Computed values

r2SCAN+U+rVV10 and HSE06 gives C3H3LiMnO6 in P213 a largest shear thickness coupling k2 of 3.9 %, a largest clamped film e31f of 0.16 C/m² and a largest harvesting figure of 0.59 GPa.

r2SCAN meta-GGA gives NiO15V9 in P-1 a volume of 9.9 Å³/atom.

SCAN+rVV10 predicts that As on the S site (site 3 of 3) in AlNiS7Y3 in P63 (1 in 14) (remark: doubtful) has a calculated widest gap near the Fermi level of 0.601 eV.

r2SCAN meta-GGA gives B12BrH12K3 in R-3m an electron Frohlich coupling of 3.92, an electron polaron binding of 73 meV, an electron polaron mass of 1.1 m_e, a hole Frohlich coupling of 8.10 and a mean longitudinal polar phonon of 18 meV.

r2SCAN+rVV10 predicts that C22H18O6 in C2 has a nearest neighbours (C–H) of 1.08 Å, a nearest neighbours (C–O) of 1.22 Å and a nearest neighbours (C–C) of 1.34 Å.

r2SCAN + spin-orbit coupling predicts that p-type carriers in Bi2F8Zn in C2/m has a Seebeck coefficient at 300 K (doping 1e+18 per cm³) of 634 μV/K, a Seebeck coefficient at 300 K (doping 1e+19 per cm³) of 436 μV/K, a Seebeck coefficient at 300 K (doping 1e+20 per cm³) of 244 μV/K and a Seebeck coefficient at 300 K (doping 1e+21 per cm³) of 87 μV/K.

r2SCAN meta-GGA gives CoPS in Pbca a vibrational free energy (50 K) of 60 meV/atom, a vibrational free energy (100 K) of 60 meV/atom, a vibrational free energy (200 K) of 53 meV/atom, a vibrational free energy (298 K) of 39 meV/atom, a vibrational free energy (600 K) of -43 meV/atom and a vibrational free energy (1000 K) of -208 meV/atom.

r2SCAN meta-GGA predicts that CdPb5Se3Te3 in P3m1 (remark: doubtful: the gap is so narrow that the bands may be inverted) has a hole mass (harmonic mean over directions) of 0.272 m_e.